First-principles data

* Ca3F2Sn (Pnma, no. 62), temperature: 600, bands: hse06, carriers: holes, doping: 19: phonons at Γ and the response to a field (r²SCAN) static dielectric constant used in AMSET 21.7, effective polar-optical-phonon (POP) energy 25 meV
* AsAuSe (Pca21, no. 29): phonons at Γ and the response to a field (r²SCAN+D4) static dielectric constant used in AMSET 17.2, effective polar-optical-phonon (POP) energy 14 meV
* BrCdS2Sb (C2/m, no. 12): phonons at Γ and the response to a field (r²SCAN+rVV10) static dielectric constant used in AMSET 35.6, effective polar-optical-phonon (POP) energy 21 meV